Calculated properties

formula; symmetry; functional; result
SrCo2Zn3; P6/mmm, No. 191; r2SCAN; total spin moment per formula unit 0.00 μB
In3GaBi4; P-43m, No. 215; r2SCAN+rVV10; total magnetic moment 0.00 μB/formula unit
BaCaTe2; P-3m1, No. 164; r2SCAN+rVV10; net moment per formula unit 0.00 μB
Zn2SnSiAs4; I-4; HSE06; total spin moment 0.00 μB per formula unit
Co2Al; P-3m1, No. 164; r2SCAN; magnetic moment per formula unit 2.87 μB
CsEuZnTe3; Cmcm, No. 63; r2SCAN+rVV10; net moment 0.00 μB/formula unit
Ni2MnS3; P-3m1, No. 164; r2SCAN+rVV10; magnetic moment 0.00 μB per formula unit
KBa2Nb2MoO9; P-3m1; r2SCANh; magnetic moment 0.00 μB/formula unit